r2SCAN+rVV10 gives YAsTe [Pnma] an Y RMS displacement per axis at 0 K of 0.039 Å, an As RMS displacement per axis at 0 K of 0.041 Å and a Te RMS displacement per axis at 0 K of 0.036 Å. r2SCAN predicts that GdPt₃ [Pm-3m] has an unscreened Drude plasma frequency ħω_p of 4.94 eV, an energy of the lowest-lying plasmon of 13.31 eV, a solar absorptance of an opaque sample of 45 %, a T_vis of a 10 nm film of 12 % and a mean imaginary dielectric constant ε₂ due to interband transitions at wavelengths of 800 to 2500 nm of 13. r2SCAN predicts that strontium disulfate [P-1] has an ε(0) of 4.6. r2SCAN predicts that SrY4Au5 [P4/mmm] has an average QTAIM charge of Sr of 1.33 e, an average QTAIM charge of Y of 1.74 e and an average QTAIM charge of Au of -1.66 e. r2SCAN+rVV10 gives C14H14F2N2NiO10S2 [P-1] an electric field gradient (EFG) V_zz at nitrogen nuclei of 6.61 ×10²¹ V/m², a N-site field-gradient asymmetry parameter of 0.52, a magnitude of the N quadrupole coupling constant of 3.27 MHz, a maximum nitrogen nuclear quadrupole resonance (NQR) frequency of 2.87 MHz, an electric field gradient (EFG) V_zz at nickel nuclei of 3.95 ×10²¹ V/m² and a Ni-site field-gradient asymmetry parameter of 0.57. r2SCAN predicts that a tungsten diphosphide contact on 4H-SiC(000-1) has an interfacial energy per unit area (γ_int) of 1.53 J/m2. r2SCAN predicts that SrCe₂Se₂F₄ [I4/mmm] has a hole effective mass m_h* in the (001) plane of 4.0 m_e. r2SCAN predicts that ScCuAuZn [F-43m] has an interband part of Im ε(ω) at a photon energy of 0.5 eV of 56, an interband part of Im ε(ω) at a photon energy of 0.75 eV of 46, an interband part of Im ε(ω) at a photon energy of 1 eV of 42, an interband part of Im ε(ω) at a photon energy of 1.25 eV of 24, an interband part of Im ε(ω) at a photon energy of 1.5 eV of 14 and an interband part of Im ε(ω) at a photon energy of 2 eV of 5.9. r2SCAN+rVV10 predicts that AuSnSe [Pnma] has a 5d orbital population per Au atom (occupied states) of 9.6, an E_F-referenced center of mass of the occupied Au 5d partial DOS of -4.70 eV, a 5s orbital population per Sn atom (occupied states) of 1.7, an E_F-referenced center of mass of the occupied Sn 5s partial DOS of -7.03 eV, a 5p orbital population per Sn atom (occupied states) of 2.1 and a 4p orbital population per Se atom (occupied states) of 4.5. r2SCAN predicts that LaNi₃Cu₉ [C2/m] has a colour parameter L* of 81, an a* value of -1, a CIELAB b* (+ yellow, − blue) of 3 and a C* value in CIELAB color space of 3. r2SCAN predicts that jeppeite (potassium hexatitanate) has an elastic stiffness C44 of 72.3 GPa, an elastic stiffness C55 of 45.1 GPa, an elastic stiffness C66 of 54.9 GPa, an elastic stiffness C15 of 9.9 GPa, an elastic stiffness C25 of 3.9 GPa and an elastic stiffness C35 of 20.9 GPa. r2SCAN+rVV10 predicts that LiGa₃SnP₄ [P6₃mc] has a maximum directional lattice thermal conductivity at 300 K from the Boltzmann transport equation with r2SCAN of 21.14 W m⁻¹ K⁻¹. r2SCAN predicts that Sr₂YSbO₆ [P2₁/c] (at 300 K) has a median mean free path of heat-carrying phonons of 31 nm, a κ-weighted median phonon speed of 3.1 km s⁻¹ and a median lifetime of heat-carrying phonons of 8.9 ps. r2SCAN+rVV10 shifted to the HSE06 gap predicts that C6H12BO4N2Br [P1] has a direct absorption edge (α = 1 μm⁻¹) of 5.47 eV, a computed offset of the absorption onset above the band gap of 0.05 eV, a direct absorption edge (α = 10 μm⁻¹) of 5.80 eV, a direct-transition absorption coefficient α(589 nm) of 0.00 per μm and a theoretical maximum power conversion efficiency of a 0.5 μm thick solar cell from direct absorption of 0.0 %. r2SCAN gives KSc(CN₂)₂ [Pbcn] a magnetization M of 0.00 μB/atom. r2SCAN predicts that Ti₂Ta₄C₃As₃ [C2/c] has an average QTAIM charge of Ti of 1.56 e, an average QTAIM charge of Ta of 1.64 e, an average QTAIM charge of C of -2.01 e and an average QTAIM charge of As of -1.21 e. r2SCAN with HSE06 band edges gives a Tl antisite on the Cd site (Tl_Cd) in TlCd(NO₂)₃ [R3] (in equilibrium with the phases into which the crystal would decompose) (remark: further charges may be stable) a defect formation energy E^f for a mid-gap Fermi level of 1.09 eV. r2SCAN+U gives Cr₂GeSeO₈ [Cmmm] a cell volume per atom of 9.6 A^3/atom. r2SCAN with HSE06 band edges gives dysprosium replacing tin in SnAlSbO6 [P-31c] (remark: further charges may be stable) a spectral width of the emission at T = 300 K (e⁻ capture, initial q = 0) of 0.66 eV. r2SCAN with HSE06 band edges gives a Si-for-Ga substitution (Si_Ga) in GaPSeS₃ [P1] (in the growth that favours it most) a formation energy at the VBM for charge state +1 of -0.68 eV and a formation energy at the VBM for charge state -1 of 4.29 eV. r2SCAN gives Ba₂Rh₃PtSb₄ [P-4m2] a reflectivity at 450 nm of 33 %, a reflectivity at 550 nm of 44 %, a reflectivity at 633 nm of 46 % and a reflectivity at 650 nm of 46 %. r2SCAN gives Ba₄Ga₆O₁₂S [I-43m] (at 300 K) a phonon frequency below which 50% of the heat is carried for a grain size of 100 nm of 41 1/cm and a phonon frequency below which 90% of the heat is carried for a grain size of 100 nm of 247 1/cm. r2SCAN gives Zn₄OSe₃ [P-43m] an electronic contribution to the dielectric constant from r2SCAN of 6.62. HSE06 gives Cs8SnSb4 [Fd-3m] a computed bandgap of 0.55 eV. r2SCAN predicts that diffusion of interstitial N in ordered Si₀.₅Ge₀.₅ (ordered zinc-blende, -1 charge state) has a barrier to long-range migration in 3D of 1.21 eV. r2SCAN+rVV10 with HSE06 band edges predicts that γ-Sr₂GeSe₄(100) with a monoclinic Lu₂WO₆(001) overlayer, fit 2 has a VBM of the film relative to the substrate of -2.84 eV and a CBM of the film relative to the substrate of -0.727 eV. r2SCAN gives CsZr₁₈Se₄S₁₂ [Cmm2] a volumetric mass density of 5.67 g/cc, an energy above the convex hull of competing phases of 17 meV/atom, a cohesive energy E_c of 5.88 eV atom⁻¹ and a DOS at the Fermi level of 0.21 per eV per atom. r2SCAN gives Sr3Ir2C [C2/c] a λ at the reflectance dip of 490 nm and a reflectance at the dip of 37 %. HSE06 gives F on O's site in La3YO6 [R-3] (site 18f at 0.03 0.21 0.41) a donor level (1+/0) above E_v of 5.06 eV, a donor level (1+/0) below E_c of 0.32 eV, an acceptor level (0/1-) above E_v of 5.22 eV and an acceptor level (0/1-) below E_c of 0.16 eV. r2SCAN gives BaBiO2F [P21/m] an electron–LO-phonon coupling constant α_e of 4.41, an electron polaron binding energy of 222 meV, a polaron effective mass m*_p (electron) of 4.7 m_e, a Frohlich coupling strength for holes of 4.49, a hole-polaron binding energy E_b of 228 meV and a polaron effective mass m_p* (holes) of 5.0 m_e. HSE06 gives bismuth zinc oxyborate [Pba2] a computed bandgap of 3.73 eV. As measured, Bi2ZnB2O7 (phase not stated) has a band gap of 3.03 eV. PBEsol predicts that AgCuPS₄ [I-4] (+1.5% biaxial strain in the (001) plane) has a strain energy E_s of 0.932 meV/atom and an average of the two in-plane principal stresses (tension taken as positive) of 0.550 GPa.